Computed values

With r2SCAN, we obtain for Pt2SnSe3 [P-3m1] a states at the Fermi level of 0.49 per eV per atom. Calculations on NaMnAlF6 [P-31c] with HSE06 yield a calculated band gap of 6.47 eV. Calculations on conduction electrons in Na8SnSi6O18 [R-3m, No. 166] with r2SCAN + spin-orbit coupling yield a highest power factor over relaxation time (300 K) of 2.9 ×10¹⁰ W/(m K² s), a highest power factor over relaxation time (600 K) of 7.9 ×10¹⁰ W/(m K² s) and a highest power factor over relaxation time (900 K) of 14 ×10¹⁰ W/(m K² s). With r2SCAN+rVV10, we obtain for the PbSn2GeTe4 (101) surface [Cm, No. 8] a surface energy of 0.37 J/m². Calculations on PdAg2Au3 [Fddd] with r2SCAN yield a field gradient Vzz (Pd) of -1.21 ×10²¹ V/m², a field gradient's asymmetry (Pd) of 0.97, a quadrupole coupling size (Pd) of 19.3 MHz, a highest NQR line (Pd) of 5.14 MHz, a field gradient Vzz (Ag) of 1.00 ×10²¹ V/m² and a field gradient's asymmetry (Ag) of 0.34. Calculations on Y2NiC4 [Ibam, No. 72] with r2SCAN yield a reflectance (450 nm) of 40 %, a reflectance (550 nm) of 41 %, a reflectance (633 nm) of 42 % and a reflectance (650 nm) of 42 %. Calculations on a pair made of a Sb substitutional and an interstitial O atom in Si-I with HSE06 yield a net spin moment (charge +1) of 0 μB. With r2SCAN, we obtain for La2Zn2In3 [Cmcm] an electrons per atom (filled shells, La 5d) of 2.2, a band centre from the Fermi level (filled shells, La 5d) of -1.76 eV, an electrons per atom (filled shells, La 4f) of 0.1, a band centre from the Fermi level (filled shells, La 4f) of -1.18 eV, an electrons per atom (filled shells, Zn 3d) of 10 and a band centre from the Fermi level (filled shells, Zn 3d) of -7.43 eV. Calculations on Cs3Rb3Te2Se4 [P-62m, No. 189] with HSE06 yield a calculated least direct gap of 1.70 eV, a calculated band gap with spin-orbit coupling of 1.22 eV and a calculated least direct gap with spin-orbit coupling of 1.64 eV. Calculations on holes in Ba2Bi2O2Se3 [C2/m, No. 12] with HSE06 + spin-orbit coupling yield a Seebeck coefficient at 300 K (doping 1e+18 per cm³) of 476 μV/K, a Seebeck coefficient at 300 K (doping 1e+19 per cm³) of 286 μV/K, a Seebeck coefficient at 300 K (doping 1e+20 per cm³) of 132 μV/K and a Seebeck coefficient at 300 K (doping 1e+21 per cm³) of 42 μV/K. With r2SCAN, we obtain for Sc6Pt5Ag [Immm] a colour CIELAB (L*) of 74, a colour CIELAB (a*) of 4, a colour CIELAB (b*) of 31 and a colour CIELAB (C*) of 31. With PBEsol, we obtain for Ru4IrNi [P3m1] a formation energy of 0.04 eV per atom.